Within r2SCAN+rVV10, U3Sb2As3 (P21/m) (remark: the crystal is unstable) is found to have an energy released on reaction with ice of 2.21 eV per molecule.